formula  space group  case  method  remark  WF [eV]
TcAlC2(10-13) surface  P63/mmc, #194  -  r²SCAN  -  4.51
MnSi2  -  (001) slab, ca. 15 Å thick  r²SCAN  doubtful  4.84
La3ZnO(110) surface  Imma, #74  La-terminated, with LaZn beneath  r2SCAN+rVV10  -  3.10
Au2AgZn4  R-3m  (0001) surface, 13.8 Å film  r2SCAN+SOC  doubtful  4.20
YZrAs(001) surface  P4/nmm, #129  -  r²SCAN  -  2.69
Mg3MnNi2  Fd-3m  (100) surface, ending in 2 Ni over Mg  r²SCAN  -  3.95
Ti3Rh2Pt2(001) surface  C2/m, #12  d_slab = 6.3 Å  GGA-PBEsol  -  4.57
Nd2Zn5Sn  Cmcm  (010) surface, ending in Zn over 2 Zn  r²SCAN  -  4.15
Zr3TiN4  R-3m  (01-15) surface  r²SCAN  -  2.72
Mo3ON(01-12) surface  P-3m1, #164  -  r²SCAN  -  4.81
Si3Te2Se(10-11) surface  P-3m1, #164  -  r2SCAN+rVV10  -  4.26
Ti4Pb(310) surface  I4/m, #87  -  r²SCAN  -  4.00